DFT results

## CaCo2Si2 (I4/mmm, tetragonal)
r²SCAN results
PDOS(E_F) of calcium 3d orbitals per eV per atom of Ca: 0.22
PDOS(E_F) of cobalt 3d orbitals per eV per atom of Co: 0.40
PDOS(E_F) of silicon 3p orbitals per eV per atom of Si: 0.19

## SrEu2SbI3 (P4/mmm, tetragonal)
r2SCAN+rVV10 results
PDOS(E_F) of strontium 4d orbitals per eV per atom of Sr: 0.003
PDOS(E_F) of europium 5d orbitals per eV per atom of Eu: 0.005
PDOS(E_F) of europium 4f orbitals per eV per atom of Eu: 0.034
PDOS(E_F) of antimony 5s orbitals per eV per atom of Sb: 0.00
PDOS(E_F) of antimony 5p orbitals per eV per atom of Sb: 0.008
PDOS(E_F) of iodine 5p orbitals per eV per atom of I: 0.001

## Zr3Ta3N (Fd-3m, cubic)
r²SCAN results
PDOS(E_F) of zirconium 4d orbitals per eV per atom of Zr: 0.83
PDOS(E_F) of tantalum 5d orbitals per eV per atom of Ta: 1.03
PDOS(E_F) of nitrogen 2p orbitals per eV per atom of N: 0.095

## Ca3MgIr3 (Cmcm, orthorhombic)
r²SCAN results
PDOS(E_F) of calcium 3d orbitals per eV per atom of Ca: 0.12
PDOS(E_F) of iridium 5d orbitals per eV per atom of Ir: 0.35

## HfTi3In3 (P6_3/m, hexagonal)
r²SCAN results
PDOS(E_F) of hafnium 5d orbitals per eV per atom of Hf: 0.57
PDOS(E_F) of titanium 3d orbitals per eV per atom of Ti: 0.57
PDOS(E_F) of indium 5s orbitals per eV per atom of In: 0.008
PDOS(E_F) of indium 5p orbitals per eV per atom of In: 0.11

## Ca3AgZn (P21/m)
r²SCAN results
PDOS(E_F) of calcium 3d orbitals per eV per atom of Ca: 0.57
PDOS(E_F) of silver 4d orbitals per eV per atom of Ag: 0.021
PDOS(E_F) of zinc 3d orbitals per eV per atom of Zn: 0.006

## Hf3Zn2Ga2 (Immm, orthorhombic)
r²SCAN results
PDOS(E_F) of hafnium 5d orbitals per eV per atom of Hf: 0.91
PDOS(E_F) of zinc 3d orbitals per eV per atom of Zn: 0.018
PDOS(E_F) of gallium 4s orbitals per eV per atom of Ga: 0.012
PDOS(E_F) of gallium 4p orbitals per eV per atom of Ga: 0.16

## Ca8Pd2Pt (Cm)
r²SCAN results
PDOS(E_F) of calcium 3d orbitals per eV per atom of Ca: 0.35
PDOS(E_F) of palladium 4d orbitals per eV per atom of Pd: 0.065
PDOS(E_F) of platinum 5d orbitals per eV per atom of Pt: 0.071

## Co2ZnAl (Fm-3m)
r²SCAN results
PDOS(E_F) of cobalt 3d orbitals per eV per atom of Co: 0.46
PDOS(E_F) of zinc 3d orbitals per eV per atom of Zn: 0.020
PDOS(E_F) of aluminum 3p orbitals per eV per atom of Al: 0.15

## Y2MgSb4 (P-4m2, tetragonal)
r2SCAN+rVV10 results
PDOS(E_F) of yttrium 4d orbitals per eV per atom of Y: 0.21
PDOS(E_F) of antimony 5s orbitals per eV per atom of Sb: 0.016
PDOS(E_F) of antimony 5p orbitals per eV per atom of Sb: 0.31

## Ca2PtGa6 (P-3m1, trigonal)
r²SCAN results
PDOS(E_F) of calcium 3d orbitals per eV per atom of Ca: 0.35
PDOS(E_F) of platinum 5d orbitals per eV per atom of Pt: 0.36
PDOS(E_F) of gallium 4s orbitals per eV per atom of Ga: 0.078
PDOS(E_F) of gallium 4p orbitals per eV per atom of Ga: 0.31

## Sn3Bi (Immm, orthorhombic)
r2SCAN+rVV10 results
PDOS(E_F) of tin 5s orbitals per eV per atom of Sn: 0.085
PDOS(E_F) of tin 5p orbitals per eV per atom of Sn: 0.37
PDOS(E_F) of bismuth 6s orbitals per eV per atom of Bi: 0.043
PDOS(E_F) of bismuth 6p orbitals per eV per atom of Bi: 0.43

## ZrIrSn (F-43m)
r²SCAN results
PDOS(E_F) of zirconium 4d orbitals per eV per atom of Zr: 2.18
PDOS(E_F) of iridium 5d orbitals per eV per atom of Ir: 0.91
PDOS(E_F) of tin 5s orbitals per eV per atom of Sn: 0.020
PDOS(E_F) of tin 5p orbitals per eV per atom of Sn: 1.37

## Y4NiRh2 (R-3m)
r²SCAN results
PDOS(E_F) of yttrium 4d orbitals per eV per atom of Y: 0.46
PDOS(E_F) of nickel 3d orbitals per eV per atom of Ni: 0.19
PDOS(E_F) of rhodium 4d orbitals per eV per atom of Rh: 0.18

## La3CoIn (R-3c, rhombohedral)
r²SCAN results
PDOS(E_F) of lanthanum 5d orbitals per eV per atom of La: 0.69
PDOS(E_F) of lanthanum 4f orbitals per eV per atom of La: 0.11
PDOS(E_F) of cobalt 3d orbitals per eV per atom of Co: 0.29
PDOS(E_F) of indium 5s orbitals per eV per atom of In: 0.012
PDOS(E_F) of indium 5p orbitals per eV per atom of In: 1.09

## Ba2PtCu3Sb4 (P-4m2, tetragonal)
r²SCAN results
PDOS(E_F) of barium 5d orbitals per eV per atom of Ba: 0.29
PDOS(E_F) of platinum 5d orbitals per eV per atom of Pt: 0.50
PDOS(E_F) of copper 3d orbitals per eV per atom of Cu: 0.13
PDOS(E_F) of antimony 5s orbitals per eV per atom of Sb: 0.037
PDOS(E_F) of antimony 5p orbitals per eV per atom of Sb: 0.50

## Y3Co7Ni2 (R-3m, rhombohedral)
r²SCAN results
PDOS(E_F) of yttrium 4d orbitals per eV per atom of Y: 0.42
PDOS(E_F) of cobalt 3d orbitals per eV per atom of Co: 0.94
PDOS(E_F) of nickel 3d orbitals per eV per atom of Ni: 0.67

## La8CuMn7O24 (P4/mmm)
r2SCAN+U results
PDOS(E_F) of lanthanum 5d orbitals per eV per atom of La: 0.002
PDOS(E_F) of lanthanum 4f orbitals per eV per atom of La: 0.002
PDOS(E_F) of copper 3d orbitals per eV per atom of Cu: 0.31
PDOS(E_F) of manganese 3d orbitals per eV per atom of Mn: 0.20
PDOS(E_F) of oxygen 2p orbitals per eV per atom of O: 0.047

## SrHg2Sn2 (C2/m, monoclinic)
r²SCAN results
PDOS(E_F) of strontium 4d orbitals per eV per atom of Sr: 0.16
PDOS(E_F) of mercury 5d orbitals per eV per atom of Hg: 0.013
PDOS(E_F) of tin 5s orbitals per eV per atom of Sn: 0.021
PDOS(E_F) of tin 5p orbitals per eV per atom of Sn: 0.28

## CaRh2Ge2 (I4/mmm, tetragonal)
r²SCAN results
PDOS(E_F) of calcium 3d orbitals per eV per atom of Ca: 0.19
PDOS(E_F) of rhodium 4d orbitals per eV per atom of Rh: 0.28
PDOS(E_F) of germanium 4s orbitals per eV per atom of Ge: 0.033
PDOS(E_F) of germanium 4p orbitals per eV per atom of Ge: 0.21

## Ti2Nb2GaC3 (P63/mmc)
r²SCAN results
PDOS(E_F) of titanium 3d orbitals per eV per atom of Ti: 1.20
PDOS(E_F) of niobium 4d orbitals per eV per atom of Nb: 0.69
PDOS(E_F) of gallium 4s orbitals per eV per atom of Ga: 0.012
PDOS(E_F) of gallium 4p orbitals per eV per atom of Ga: 0.21
PDOS(E_F) of carbon 2p orbitals per eV per atom of C: 0.16

## rutile PtO2 (P42/mnm)
r²SCAN results
PDOS(E_F) of platinum 5d orbitals per eV per atom of Pt: 0.46
PDOS(E_F) of oxygen 2p orbitals per eV per atom of O: 0.13

## Zr2MnFe3 (P63/mmc)
r²SCAN results
PDOS(E_F) of zirconium 4d orbitals per eV per atom of Zr: 0.28
PDOS(E_F) of manganese 3d orbitals per eV per atom of Mn: 0.37
PDOS(E_F) of iron 3d orbitals per eV per atom of Fe: 0.27

## BaRhCuSb2 (P4/nmm)
r²SCAN results
PDOS(E_F) of barium 5d orbitals per eV per atom of Ba: 0.28
PDOS(E_F) of rhodium 4d orbitals per eV per atom of Rh: 0.63
PDOS(E_F) of copper 3d orbitals per eV per atom of Cu: 0.13
PDOS(E_F) of antimony 5s orbitals per eV per atom of Sb: 0.057
PDOS(E_F) of antimony 5p orbitals per eV per atom of Sb: 0.46

## Hf4AuSb (C2/m, monoclinic)
r²SCAN results
PDOS(E_F) of hafnium 5d orbitals per eV per atom of Hf: 0.61
PDOS(E_F) of gold 5d orbitals per eV per atom of Au: 0.049
PDOS(E_F) of antimony 5s orbitals per eV per atom of Sb: 0.008
PDOS(E_F) of antimony 5p orbitals per eV per atom of Sb: 0.11

## ordered BiSb0.5As1.5 (Pmmn, orthorhombic)
r2SCAN+rVV10 results
PDOS(E_F) of bismuth 6s orbitals per eV per atom of Bi: 0.012
PDOS(E_F) of bismuth 6p orbitals per eV per atom of Bi: 0.15
PDOS(E_F) of antimony 5s orbitals per eV per atom of Sb: 0.028
PDOS(E_F) of antimony 5p orbitals per eV per atom of Sb: 0.12
PDOS(E_F) of arsenic 4s orbitals per eV per atom of As: 0.016
PDOS(E_F) of arsenic 4p orbitals per eV per atom of As: 0.084

## ScZrPt2Sn2 (R3m, rhombohedral)
r²SCAN results
PDOS(E_F) of scandium 3d orbitals per eV per atom of Sc: 0.87
PDOS(E_F) of zirconium 4d orbitals per eV per atom of Zr: 0.83
PDOS(E_F) of platinum 5d orbitals per eV per atom of Pt: 0.16
PDOS(E_F) of tin 5s orbitals per eV per atom of Sn: 0.012
PDOS(E_F) of tin 5p orbitals per eV per atom of Sn: 0.46

## MnRu2 (C2/m, monoclinic)
r²SCAN results
PDOS(E_F) of manganese 3d orbitals per eV per atom of Mn: 0.48
PDOS(E_F) of ruthenium 4d orbitals per eV per atom of Ru: 0.76

## SrLaI4 (C2/c)
r2SCAN+rVV10 results
PDOS(E_F) of strontium 4d orbitals per eV per atom of Sr: 0.00
PDOS(E_F) of lanthanum 5d orbitals per eV per atom of La: 0.008
PDOS(E_F) of lanthanum 4f orbitals per eV per atom of La: 0.005
PDOS(E_F) of iodine 5p orbitals per eV per atom of I: 0.00

## La12GeSi6 (Im-3, cubic)
r²SCAN results
PDOS(E_F) of lanthanum 5d orbitals per eV per atom of La: 0.84
PDOS(E_F) of lanthanum 4f orbitals per eV per atom of La: 0.071
PDOS(E_F) of germanium 4s orbitals per eV per atom of Ge: 0.012
PDOS(E_F) of germanium 4p orbitals per eV per atom of Ge: 0.030
PDOS(E_F) of silicon 3p orbitals per eV per atom of Si: 0.083

## CeRhAl (Pnma, orthorhombic)
r²SCAN results
PDOS(E_F) of cerium 5d orbitals per eV per atom of Ce: 0.61
PDOS(E_F) of cerium 4f orbitals per eV per atom of Ce: 1.85
PDOS(E_F) of rhodium 4d orbitals per eV per atom of Rh: 0.28
PDOS(E_F) of aluminum 3p orbitals per eV per atom of Al: 0.41

## AgAu6Ga2 (Amm2)
r²SCAN results
PDOS(E_F) of silver 4d orbitals per eV per atom of Ag: 0.049
PDOS(E_F) of gold 5d orbitals per eV per atom of Au: 0.085
PDOS(E_F) of gallium 4s orbitals per eV per atom of Ga: 0.12
PDOS(E_F) of gallium 4p orbitals per eV per atom of Ga: 0.36